ferroelectric orthorhombic hafnia, Ta_{Hf}–Sr_{Hf} center | DFT-HSE06 (remark: some electrons of Sr_Hf–Ta_Hf(-4) may be the host's own) | charge-state transition level (2−/4−) referenced to the VBM: 5.44 eV | charge-state transition level (2−/4−) under the CBM: 0.64 eV
Ba2AgSi3 (Fddd), P_{Si} defect, site 16f at 0.12 0.47 0.12 | DFT-HSE06 | charge-state transition level (1+/0) referenced to the VBM: 0.16 eV | charge-state transition level (1+/0) under the CBM: 0.01 eV
4H-zinc sulphide, Fe_{Zn} defect, site 2a at 0 0 0 | r2SCAN with HSE06 band edges | charge-state transition level (1+/0) referenced to the VBM: 1.09 eV | charge-state transition level (1+/0) under the CBM: 2.31 eV | charge-state transition level (0/1−) referenced to the VBM: 2.88 eV | charge-state transition level (0/1−) under the CBM: 0.52 eV [observed: ZnS (phase not stated): defect level above the valence band = 1.75 eV (for Fe, single donor (0/+))]
monoclinic ZrO2 (P21/c), Ta on Zr's site | r2SCAN with HSE06 band edges | charge-state transition level (1+/0) referenced to the VBM: 4.30 eV | charge-state transition level (1+/0) under the CBM: 0.90 eV
3R-copper indium oxide, O_{i} defect | r2SCAN with HSE06 band edges | charge-state transition level (1+/0) referenced to the VBM: 0.66 eV | charge-state transition level (1+/0) under the CBM: 1.03 eV
Na2PbI4 (Cmmm), Te_{I} defect, site 4g at 0.24 0 0 | DFT-HSE06 | charge-state transition level (1+/0) referenced to the VBM: 0.56 eV | charge-state transition level (1+/0) under the CBM: 3.01 eV | charge-state transition level (0/1−) referenced to the VBM: 0.91 eV | charge-state transition level (0/1−) under the CBM: 2.66 eV
K3Ge(OH)S3·H2O (P-1), V_{O} defect, site 2i at 0.46 0.51 0.21 | r2SCAN with HSE06 band edges (remark: further charges may be stable) | charge-state transition level (2+/0) referenced to the VBM: 1.18 eV | charge-state transition level (2+/0) under the CBM: 3.10 eV
Mg2InSbN4 (Pmn21), W_{Sb} defect | r2SCAN with HSE06 band edges (remark: further charges may be stable) | charge-state transition level (1+/0) referenced to the VBM: 2.21 eV | charge-state transition level (1+/0) under the CBM: 0.03 eV
Ba3CdTa2O9 (barium cadmium tantalate) (P-3m1), In_{Cd} defect | DFT-HSE06 (remark: further charges may be stable) | charge-state transition level (1+/1−) referenced to the VBM: 4.93 eV | charge-state transition level (1+/1−) under the CBM: 0.16 eV
PrOBr (praseodymium oxybromide) (P4/nmm), Zr_{Pr} defect | r2SCAN+rVV10 with HSE06 band edges (remark: 4f levels left out) | charge-state transition level (1+/0) referenced to the VBM: 4.04 eV | charge-state transition level (1+/0) under the CBM: 1.49 eV
Mg4Sb2O9 (P-3c1), W_{Sb} defect | DD-RSH-CAM (remark: further charges may be stable) | charge-state transition level (1+/0) referenced to the VBM: 4.89 eV
AgCd2AlO4 (I-42m), V_{O} defect | DFT-HSE06 (remark: further charges may be stable) | charge-state transition level (2+/0) referenced to the VBM: 0.85 eV | charge-state transition level (2+/0) under the CBM: 0.51 eV
rock-salt barium oxide (Fm-3m), V_{O} defect | DFT-HSE06 (remark: further charges may be stable) | charge-state transition level (2+/1+) referenced to the VBM: 2.24 eV | charge-state transition level (2+/1+) under the CBM: 1.09 eV
Na2Ta4O11 (R-3c), interstitial O | r2SCAN with HSE06 band edges (remark: further charges may be stable) | charge-state transition level (3+/2+) referenced to the VBM: 0.63 eV | charge-state transition level (3+/2+) under the CBM: 4.38 eV | charge-state transition level (2+/1+) referenced to the VBM: 0.94 eV | charge-state transition level (2+/1+) under the CBM: 4.08 eV | charge-state transition level (1+/0) referenced to the VBM: 1.41 eV | charge-state transition level (1+/0) under the CBM: 3.60 eV
CaLaAgTe3 (P21/m), Y_{Ca} defect | r2SCAN+rVV10 with HSE06 band edges | charge-state transition level (1+/0) referenced to the VBM: 1.23 eV | charge-state transition level (1+/0) under the CBM: 0.02 eV
BaSc2Si3O10 (P21/m), Zr_{Sc} defect | r2SCAN with HSE06 band edges | charge-state transition level (1+/0) referenced to the VBM: 5.43 eV | charge-state transition level (1+/0) under the CBM: 1.40 eV | charge-state transition level (0/1−) referenced to the VBM: 6.18 eV | charge-state transition level (0/1−) under the CBM: 0.65 eV
NaBa4Sb3O12 (Im-3m), Mg_{Na} defect | DFT-HSE06 (remark: further charges may be stable) | charge-state transition level (1+/0) referenced to the VBM: 3.58 eV | charge-state transition level (1+/0) under the CBM: 0.00 eV
2H-molybdenum ditelluride (P63/mmc), Pm_{Mo} defect | DFT-HSE06 (remark: further charges may be stable; 4f levels left out) | charge-state transition level (0/1−) referenced to the VBM: 0.41 eV | charge-state transition level (0/1−) under the CBM: 0.80 eV
WMoSe4 (P-6m2), Nb_{Mo} defect | DFT-HSE06 | charge-state transition level (0/1−) referenced to the VBM: 0.09 eV | charge-state transition level (0/1−) under the CBM: 1.33 eV
Ga4As3P (P-43m), Mg_{Ga} defect | DFT-HSE06 | charge-state transition level (0/1−) referenced to the VBM: 0.04 eV | charge-state transition level (0/1−) under the CBM: 1.63 eV
Ba3V2O8 (barium orthovanadate) (R-3m), C_{O} defect, site 6c at 0 0 0.33 | DFT-HSE06 | charge-state transition level (4+/3+) referenced to the VBM: 1.60 eV | charge-state transition level (4+/3+) under the CBM: 3.79 eV | charge-state transition level (1+/0) referenced to the VBM: 3.55 eV | charge-state transition level (1+/0) under the CBM: 1.84 eV | charge-state transition level (0/1−) referenced to the VBM: 3.63 eV | charge-state transition level (0/1−) under the CBM: 1.75 eV
K5AuP2 (P63/mmc), S_{P} defect | r2SCAN+rVV10 with HSE06 band edges | charge-state transition level (1+/0) referenced to the VBM: 1.19 eV | charge-state transition level (1+/0) under the CBM: 0.04 eV
wurtzite aluminum nitride (P63mc), Mo_{Al} defect | DFT-HSE06 | charge-state transition level (3+/2+) referenced to the VBM: 1.05 eV | charge-state transition level (3+/2+) under the CBM: 4.55 eV | charge-state transition level (2+/1+) referenced to the VBM: 1.62 eV | charge-state transition level (2+/1+) under the CBM: 3.98 eV | charge-state transition level (1+/0) referenced to the VBM: 3.75 eV | charge-state transition level (1+/0) under the CBM: 1.85 eV
Sb2S3 (antimony sulfide) (P-1), F_{S} defect, site 2i at 0.06 0.09 0.38 | r2SCAN+rVV10 with HSE06 band edges | charge-state transition level (1+/0) referenced to the VBM: 1.41 eV | charge-state transition level (1+/0) under the CBM: 1.03 eV | charge-state transition level (0/1−) referenced to the VBM: 1.60 eV | charge-state transition level (0/1−) under the CBM: 0.84 eV
CdBeTe2 (I-42d), Te_{i} defect | r2SCAN+rVV10 with HSE06 band edges | charge-state transition level (2+/1+) referenced to the VBM: 0.05 eV | charge-state transition level (2+/1+) under the CBM: 2.68 eV | charge-state transition level (1+/0) referenced to the VBM: 0.39 eV | charge-state transition level (1+/0) under the CBM: 2.34 eV | charge-state transition level (0/1−) referenced to the VBM: 2.35 eV | charge-state transition level (0/1−) under the CBM: 0.39 eV
GaPSeS3 (P1), F_{Se} defect | r2SCAN with HSE06 band edges | charge-state transition level (1+/1−) referenced to the VBM: 1.57 eV | charge-state transition level (1+/1−) under the CBM: 1.57 eV
c-silicon, C_{i} defect | DFT-HSE06 | charge-state transition level (1+/0) referenced to the VBM: 0.33 eV | charge-state transition level (1+/0) under the CBM: 0.82 eV | charge-state transition level (0/1−) referenced to the VBM: 1.01 eV | charge-state transition level (0/1−) under the CBM: 0.13 eV [observed: Si (Fd-3m): defect level above the valence band = 0.27 eV (for C, interstitial, donor, (+/0)), defect level below the conduction band = 0.9 eV (for C, donor (+/0), interstitial), defect level above the valence band = 1 eV (for C, acceptor (0/-), interstitial), defect level below the conduction band = 0.1 eV (for C, interstitial, acceptor, (0/-))]
beta-Si3N4 (P63/m), Hf on Si's site next to a vacancy of Si | PBE0 (remark: the host may rearrange around Hf_Si–v_Si(-1); the host may rearrange around Hf_Si–v_Si(-2); Hf_Si–v_Si can rearrange into a lower defect) | charge-state transition level (1−/2−) referenced to the VBM: 2.07 eV
Sr4Nb2O9 (P63/m), F_{O} defect, site 6h at 0.45 0.04 0.25 | r2SCAN with HSE06 band edges | charge-state transition level (1+/0) referenced to the VBM: 4.20 eV | charge-state transition level (0/1−) referenced to the VBM: 4.61 eV
hexagonal La2O3 (P-3m1), N on O's site next to interstitial H | DFT-r2SCAN (remark: the host may rearrange around N_O–H_i(+6); N_O–H_i(+6) may not be converged; N_O–H_i(+5) may not be converged) | charge-state transition level (6+/5+) referenced to the VBM: 0.26 eV
SrLuCuS3 (Cmcm), Cu vacancy | DFT-HSE06 (remark: further charges may be stable) | charge-state transition level (1+/1−) referenced to the VBM: 0.06 eV | charge-state transition level (1+/1−) under the CBM: 2.21 eV
hexagonal gallium nitride, V_{N}–In_{Ga} center | DFT-r2SCAN (remark: at or just beyond a band edge in HSE06) | charge-state transition level (0/1−) referenced to the VBM: 2.68 eV